Calculated properties

- CdInSbSe [R3m], electrons: HSE06 + SOC maximum S²σ/τ at 600 K for abs(S) ≥ 100 μV/K 2.6 ×10¹⁰ W/(m K² s), maximum S²σ/τ at 900 K for abs(S) ≥ 100 μV/K 5.3 ×10¹⁰ W/(m K² s)
- Sc6As3P2S [C2/m]: r2SCAN 3d-projected electron count per Sc site in the occupied bands 1.8, DOS-weighted average of E − EF over occupied Sc 3d states -3.11 eV, 4s-projected electron count per As site in the occupied bands 1.6, DOS-weighted average of E − EF over occupied As 4s states -11.15 eV, 4p-projected electron count per As site in the occupied bands 4.1, DOS-weighted average of E − EF over occupied As 4p states -3.01 eV
- AgCrTiS4 [P2/m]: r2SCAN VB1–VB2 splitting in the spin channel of the VBM 0.10 eV
- W3MnSi8(211) [P4/mmm]: r2SCAN surface energy per unit area 2.18 J/m²
- manganese tungstate [P2/c]: vdW-DF3-opt2 elastic tensor component C33 270 GPa, elastic tensor component C44 69.5 GPa, elastic tensor component C66 46.0 GPa
- LiBaPuO5 [C2/c]: r²SCAN+U calculated Eg (direct) 1.97 eV, calculated Eg^SOC 1.43 eV
- YAgSe2 [R-3m]: r²SCAN+rVV10 shifted to the HSE06 gap no(589 nm) 2.46, n (E ∥ c, λ = 589 nm) 2.68
- Mg2IrAg2 [I4/mmm]: r2SCAN average Bader volume of Mg 5.4 Å3, average Bader volume of Ir 28.3 Å3, average Bader volume of Ag 21.6 Å3
- Ni5Ga3Sn2 [Cmcm]: r2SCAN Ni 3d partial density of states at the Fermi level per eV per Ni atom 0.45, Ga 4s partial density of states at the Fermi level per eV per Ga atom 0.037, Ga 4p partial density of states at the Fermi level per eV per Ga atom 0.21, Sn 5s partial density of states at the Fermi level per eV per Sn atom 0.040, Sn 5p partial density of states at the Fermi level per eV per Sn atom 0.26
- ordered Ba0.5Sr0.5AgIn [P-3m1]: r2SCAN density of states at the Fermi energy 0.66 per eV per atom
- Nb3NiRu2 [Cmmm]: r2SCAN resistivity × MFP, worst axis 37.1 ×10⁻¹⁶ Ω m²
- CrMnFe [I4mm]: r²SCAN + SOC magnetic anisotropy constant K -1.74 MJ/m³, magnetic anisotropy energy (MAE) -0.14 meV per magnetic atom, spin magnetization 1.08 T
- TiMoCo6 [P4/mmm], on the lattice of TiMoRu6: BLYP (remark: doubtful) D(E) averaged from about 0.2 eV below to about 0.2 eV above EF 1.082 states/eV per atom, degree of spin polarisation around EF -84.17 %, maximum local spin moment 0.969 Bohr magnetons
- CaLa4Y3Se8 [R-3m]: r²SCAN+rVV10 ε1 at 633 nm -1.4, imaginary relative permittivity (2nk) at 633 nm 3.1
- La4Ni3Pb4 [R3]: r2SCAN 6s-projected electron count per Pb site in the occupied bands 1.5, DOS-weighted average of E − EF over occupied Pb 6s states -8.93 eV, 6p-projected electron count per Pb site in the occupied bands 2.7, DOS-weighted average of E − EF over occupied Pb 6p states -2.47 eV
- CoFeAlSe4 [P4_122]: r2SCAN main component Vzz of the EFG tensor at Co -1.67 ×10²¹ V/m², asymmetry parameter of the electric field gradient at Co 0.77, magnitude of CQ(Co) 17.0 MHz, highest zero-field quadrupole resonance frequency of the Co nuclei 3.40 MHz, main component Vzz of the EFG tensor at Fe 13.0 ×10²¹ V/m², asymmetry parameter of the electric field gradient at Fe 0.50